First-principles data

[DFT-r2SCAN] monoclinic ScCrW4 (space group Cm, #8): volume of the unit cell = 189.7 Å³, number of atoms in the cell = 12
[PBE+U] YV4Mn3O12 (space group C2/m): volume of the conventional unit cell (Z = 2) = 433.2 Å³